LiCa4Ga3N6 (space group Im-3m) by SCAN+rVV10 -> cell volume (28 atoms) 444.4 Å³, volume per atom 15.87 Å³
Zr5Sn3B (space group P63/mcm) by r²SCAN -> cell volume (18 atoms) 369.2 Å³
Sc2ZnGa5 (space group Pbam) by r²SCAN -> cell volume 265.8 Å³, number of formula units Z 2
NbRuMo (space group P3m1) by LDA -> cell volume 45.01 Å³, number of atoms in the cell 3